At the r2SCAN on a learned potential's paths level, P migration by the vacancy mechanism in KZnP [P63/mmc] (charge: -3, path: the easiest that leads in all three directions) shows a 3D migration barrier of 3.15 eV.

According to r2SCAN on a learned potential's paths, Fe migration by the vacancy mechanism in ScFe4P2 [P42/mnm] (path: the easiest that leads in all three directions) has a 3D migration barrier of 1.12 eV.

At the r2SCAN on a learned potential's paths level, F migration by the interstitial mechanism in alpha-AlF3 [R-3c] (charge: -1, path: the easiest that leads in all three directions) shows a 3D migration barrier of 0.69 eV.